First-principles data

Compound; Symmetry; Case; Method; Remark; Result
tetragonal Al2TeSe4; I4/m; (101) facet, Se termination above Al, Se and Te, from the bulk band edges; HSE06; -; valence band maximum below the vacuum level 6.2 eV
rhombohedral La2ZnCoO6; R-3; -; r2SCAN+U shifted to the HSE06 gap; -; "refractive index extrapolated to infinite wavelength 2.53; high-frequency relative permittivity 6.42; refractive index at a wavelength of 589 nm 2.80; static electronic birefringence 0.039; Δn at 589 nm 0.052; threshold energy for direct absorption of 1 per micrometer 2.60 eV"
trigonal AgInGa2Br8; P-3; -; r2SCAN+rVV10; -; volume per atom 30 Å³/atom
dhcp La; -; -; SCAN; -; "second-order elastic constant C33 46.4 GPa; second-order elastic constant C44 11.1 GPa; second-order elastic constant C66 9.8 GPa"
monoclinic V2Cu; P21/m; -; r2SCAN; -; "⟨V_Bader⟩(V) 12.2 Å³; ⟨V_Bader⟩(Cu) 13.9 Å³"
Gd0.125Y0.875VO3; Pnma; random alloy; r2SCAN+U; -; "average sphere-integrated spin moment magnitude per Gd atom 6.83 μ_B; average sphere-integrated spin moment magnitude per V atom 1.52 μ_B"
Ti4CBi2; Pbam; -; r2SCAN; -; "abs(m_spin) on Ti (SOC) 0.14 μ_B; total spin magnetization with SOC 0.84 μB per formula unit"
tetragonal Ti2PdSb3; P-4m2; in the Hf2PdSb3 lattice; HSE06; -; calculated Eg 0.0 eV
orthorhombic Sc4Si2N; Pbam; -; r2SCAN; -; enthalpy of formation -0.9 eV per atom
monoclinic La6BiAs2S3; C2/m; -; r2SCAN+rVV10; -; "DOS-weighted average of E − EF over occupied Bi 6p states -2.18 eV; number of electrons in occupied 4s states per As atom 1.5; DOS-weighted average of E − EF over occupied As 4s states -10.48 eV; number of electrons in occupied 4p states per As atom 3.8; DOS-weighted average of E − EF over occupied As 4p states -2.54 eV; number of electrons in occupied 3p states per S atom 4.6"
chalcopyrite LiAlTe2; -; -; r2SCAN+rVV10; -; K0 32 GPa
monoclinic CaIrF6; C2/m; -; r2SCAN+rVV10; -; calculated Eg^dir 0.56 eV
orthorhombic Ru2Si; Pnma; evaluated at temperature T = 600 K; r2SCAN; "metallic, and in good metals electrons carry most of the heat; by r2SCAN, their part is 19 W/(m K) at 300 K; the lattice part leaves out scattering by electrons, so may be too high"; "κ_lat 4.0 W/m·K; κL (isotopically pure) 4.0 W/m·K; phonon thermal conductivity for a grain size of 100 nm 3.2 W/m·K; phononic thermal diffusivity 1.3 mm²/s; ρc_v 3.10 MJ/(m³ K); heat-capacity-weighted phonon–phonon linewidth in per cent of frequency 2.8"
Li4Mg12Al4SiAs12; I23; -; HSE06; -; enthalpy of formation -0.6 eV per atom
monoclinic Ni3B; P21/m; -; r2SCAN; -; K0 232 GPa
trigonal AlSiCN; P3m1; -; r2SCAN; -; volume per atom 11 Å³/atom